Simulation summary

| crystal | symmetry | case | functional | remark | result |
|---|---|---|---|---|---|
| Au2O(SeO3)2 | Pba2, orthorhombic | hydrogen at an interstitial site (H_i) | r2SCAN+rVV10 with HSE06 band edges | - | charge-state transition level (+/0) referenced to the VBM 2.06 eV; charge-state transition level (+/0) under the CBM 0.94 eV; charge-state transition level (0/-) referenced to the VBM 2.59 eV; charge-state transition level (0/-) under the CBM 0.40 eV |
| Rb2Hg2SnTe4 | C2/m, monoclinic | tin-on-mercury antisite defect (Sn_Hg) | r2SCAN+rVV10 with HSE06 band edges | further charges may be stable | charge-state transition level (2+/0) referenced to the VBM 0.18 eV; charge-state transition level (2+/0) under the CBM 0.57 eV |
| SrY2O4 | Fd-3m | F on O's site | DFT-HSE06 | further charges may be stable | charge-state transition level (+/-) referenced to the VBM 5.13 eV; charge-state transition level (+/-) under the CBM 0.15 eV |
| Sb2O3 | Pccn | O vacancy, site 4c at 0.25 0.25 0.02 | DFT-HSE06 | further charges may be stable | charge-state transition level (2+/0) referenced to the VBM 2.08 eV; charge-state transition level (2+/0) under the CBM 1.11 eV |
| Sc2SeS2 | Immm | S vacancy | r2SCAN with HSE06 band edges | further charges may be stable | charge-state transition level (2+/+) referenced to the VBM 1.55 eV; charge-state transition level (2+/+) under the CBM 0.57 eV; charge-state transition level (+/0) referenced to the VBM 1.92 eV; charge-state transition level (+/0) under the CBM 0.21 eV |
| clinopyroxene CaZnGe2O6 | - | vacancy on the germanium sublattice (V_Ge) | r2SCAN with HSE06 band edges | - | charge-state transition level (3-/4-) referenced to the VBM 3.29 eV; charge-state transition level (3-/4-) under the CBM 1.22 eV |
| o-HfO2 | Pca21, orthorhombic | vacancy–titanium complex (V_Hf–Ti_Hf) | DFT-HSE06 | the host may rearrange around Ti_Hf–v_Hf(0); the host may rearrange around Ti_Hf–v_Hf(-1); Ti_Hf–v_Hf can rearrange into a lower defect | charge-state transition level (0/-) referenced to the VBM 1.64 eV; charge-state transition level (0/-) under the CBM 4.44 eV |
| bixbyite In2O3 | Ia-3, cubic | vacancy–zirconium complex (V_In–Zr_In) | PBE0 | Zr_In–v_In(+2) can rearrange into a lower defect; the host may rearrange around Zr_In–v_In(+2); the host may rearrange around Zr_In–v_In(+1) | charge-state transition level (2+/+) referenced to the VBM 0.92 eV |
| monoclinic ZrO2 | P21/c, monoclinic | carbon–carbon complex (C_O–C_O) | PBE0 | C_O–C_O(+6) may not be converged; a level of C_O–C_O may be missing | charge-state transition level (6+/4+) referenced to the VBM 2.10 eV |
| RuPSe | P21/c | I on Se's site | DFT-HSE06 | - | charge-state transition level (+/0) referenced to the VBM 0.48 eV; charge-state transition level (+/0) under the CBM 0.34 eV; charge-state transition level (0/-) referenced to the VBM 0.61 eV; charge-state transition level (0/-) under the CBM 0.21 eV |
| Si | - | carbon–aluminum complex (C_i–Al_Si) | DFT-r2SCAN | Al_Si–C_i(+1) can rearrange into a lower defect; Al_Si–C_i can rearrange into a lower defect | charge-state transition level (+/0) referenced to the VBM 0.01 eV |
| AlN | - | vacancy–boron complex (V_N–B_Al) | PBE0 | B_Al–v_N(-3) can rearrange into a lower defect; B_Al–v_N can rearrange into a lower defect | charge-state transition level (-/3-) referenced to the VBM 5.89 eV |
| wurtzite BeO | P63mc, hexagonal | vacancy–lithium complex (V_O–Li_Be) | PBE0 | Li_Be–v_O(-3) is lower with its parts further apart | charge-state transition level (-/3-) referenced to the VBM 9.45 eV |
| cristobalite-type BAsO4 | - | arsenic-on-boron antisite defect (As_B) | DFT-HSE06 | further charges may be stable | charge-state transition level (2+/0) referenced to the VBM 3.03 eV; charge-state transition level (2+/0) under the CBM 3.83 eV |
| a-Si0.4286N0.5714 | - | ytterbium replacing silicon (Yb_Si), average over sites | DFT-r2SCAN | the same calculation in HSE06 failed its lab check in oxides; a learned potential made the glass | charge-state transition level (0/-) referenced to the VBM 0.37 eV; charge-state transition level (-/2-) referenced to the VBM 2.61 eV |
| Sr3Ga2O6 | I4/mmm, tetragonal | oxygen self-interstitial (O_i) | r2SCAN with HSE06 band edges | further charges may be stable | charge-state transition level (-/2-) referenced to the VBM 0.86 eV; charge-state transition level (-/2-) under the CBM 1.99 eV |
| C | Fd-3m | C vacancy | DD-RSH-CAM | - | charge-state transition level (-/2-) referenced to the VBM 5.12 eV; charge-state transition level (-/2-) under the CBM 0.46 eV |
| MgZn4S5 | P3m1, trigonal | zinc self-interstitial (Zn_i) | r2SCAN with HSE06 band edges | further charges may be stable | charge-state transition level (2+/+) referenced to the VBM 2.01 eV; charge-state transition level (2+/+) under the CBM 1.44 eV; charge-state transition level (+/0) referenced to the VBM 2.03 eV; charge-state transition level (+/0) under the CBM 1.42 eV |
| n = 2 Ruddlesden–Popper Sr3Ti2O7 | - | hydrogen at an interstitial site (H_i) | r2SCAN with HSE06 band edges | - | charge-state transition level (+/-) referenced to the VBM 3.27 eV; charge-state transition level (+/-) under the CBM 0.16 eV |
| CaCuN | P42/mmc, tetragonal | vacancy on the nitrogen sublattice (V_N) | DD-RSH-CAM | - | charge-state transition level (+/0) referenced to the VBM 1.59 eV; charge-state transition level (+/0) under the CBM 0.31 eV |
| Rb5LiO2Te | P4/mmm | Ba on Rb's site, site 4i at 0 0.5 0.26 | DFT-HSE06 | - | charge-state transition level (+/0) referenced to the VBM 1.85 eV; charge-state transition level (+/0) under the CBM 0.10 eV |
| a-Ga40O60 | - | calcium replacing gallium (Ca_Ga), average over sites | DFT-HSE06 | this method failed its lab check; a learned potential made the glass | charge-state transition level (0/-) referenced to the VBM 1.08 eV; charge-state transition level (0/-) under the CBM 2.67 eV |
| Zn2GaO2N | Cmc21, orthorhombic | nitrogen-on-oxygen antisite defect (N_O) | r2SCAN with HSE06 band edges | - | charge-state transition level (0/-) referenced to the VBM 1.34 eV; charge-state transition level (0/-) under the CBM 1.30 eV |
| CaSn2F6 | P-1, triclinic | indium replacing tin (In_Sn), atomic position 2i: 0.49, 0.24, 0.13 | r2SCAN+rVV10 with HSE06 band edges | - | charge-state transition level (+/0) referenced to the VBM 1.54 eV; charge-state transition level (+/0) under the CBM 2.75 eV; charge-state transition level (0/-) referenced to the VBM 1.77 eV; charge-state transition level (0/-) under the CBM 2.53 eV |